crystal & space group & method & result \\
\hline
Mg$_{3}$Cu$_{2}$ & P4$_{1}$32, No. 213 & LDA & cell volume 311.0 Å³; number of formula units Z 4 \\
Cu$_{8}$InSn$_{2}$ & C2/m, No. 12 & HSE06 & unit cell volume (22 atoms) 326.8 Å³; volume per atom 14.86 Å³ \\
WMo & Cmmm, No. 65 & PBEsol & conventional cell volume (4 atoms) 62.07 Å³; volume per atom 15.52 Å³ \\
La$_{2}$RhZnC & P4/mmm, No. 123 & HSE06 & cell volume V 110.9 Å³; number of atoms in the cell 5; volume per atom 22.19 Å³ \\